First-principles data

[DFT-r2SCAN] Hf₃Al in I4/mmm, No. 139: conventional cell volume = 163.3 Å³, number of atoms in the cell = 8, volume per atom = 20.41 Å³
[DFT-PBEsol] Ir₂Cu in P4/mmm, No. 123: unit cell volume = 44.95 Å³, number of formula units Z = 1
[DFT-PBEsol] GeSi₅ in I4̄m2, No. 119: volume of the unit cell = 245.4 Å³, number of formula units Z = 2
[DFT-r2SCAN] Pb2BiF7 in Cm: volume of the conventional unit cell (20 atoms) = 313.2 Å³, volume per atom = 15.66 Å³
[DFT-PBEsol] Mn2FeIr2CoAl2 in P-4m2: unit cell volume = 98.91 Å³, number of formula units Z = 1
[DFT-PBEsol] K₂Cd₂STe₂ in C2/m, No. 12: cell volume V = 454.5 Å³, number of atoms in the cell = 14, volume per atom = 32.46 Å³
[DFT-PBE] Ga₂AlAsSb₂ in P3m1, No. 156: cell volume V = 167.9 Å³, number of atoms in the cell = 6
[DFT-r2SCAN] SrIn2Bi2 in P63/mmc: volume of the unit cell (10 atoms) = 362.5 Å³
[rVV10] Sn₂S₃ in C2/m, No. 12: cell volume V = 239.9 Å³, number of formula units Z = 2, volume per atom = 23.99 Å³
[DFT-r2SCAN] MgPtAu₄ in Amm2, No. 38: cell volume (12 atoms) = 201.7 Å³
[DFT-PBE] InAl₃P₄ in P3m1, No. 156: volume of the unit cell = 177.4 Å³, number of formula units Z = 1, volume per atom = 22.17 Å³
[PET-MAD-S 1.6 (machine-learned potential)] Pt₄Pb in I4/m, No. 87: cell volume V (10 atoms) = 169.6 Å³
[DFT-r2SCAN] Li₂BaGeS₄ in I4̄2m, No. 121: unit cell volume (16 atoms) = 362.1 Å³
[DFT-r2SCAN] CoNiGeAs in Pmn21: cell volume = 106.8 Å³, number of formula units Z = 2
[DFT-PBEsol] ordered GaP₀.₆Sb₀.₄ in R3m, No. 160: unit cell volume (hexagonal axes, 30 atoms) = 699.7 Å³
[DFT-r2SCAN] KBe₄As₃ in P4/mmm, No. 123: unit cell volume (8 atoms) = 139.5 Å³
[DFT-PBEsol] KScSeTe in R3m: unit cell volume (hexagonal axes, Z = 3) = 336.9 Å³, volume per atom = 28.07 Å³
[rMS-RPBEl] ordered AgAlSe₁.₅S₀.₅ in C2, No. 5: volume of the conventional unit cell (16 atoms) = 387.1 Å³
[DFT-PBEsol] ordered PbCdS₁.₅Se₀.₅ in P3m1, No. 156: cell volume V (8 atoms) = 240.2 Å³
[r2SCAN+D3(BJ)-ATM] Ba₂MgIn₃ in Cm, No. 8: unit cell volume = 390.1 Å³, number of atoms in the cell = 12
[CHGNet 0.3.0 (machine-learned potential)] CaCo₂As₂ in I4/mmm, No. 139: volume of the conventional unit cell (10 atoms) = 165.2 Å³, volume per atom = 16.52 Å³
[DFT-PBEsol] La₆Al₃Zn₂Cd in Cmmm, No. 65: volume of the unit cell (24 atoms) = 632.0 Å³
[DFT-PBEsol] CaCeEuYBi₂Au₂O₁₂ in P1, No. 1: unit cell volume (20 atoms) = 283.8 Å³
[DFT-r2SCAN] PtAu₃ in P4/mmm, No. 123: cell volume (Z = 1) = 67.62 Å³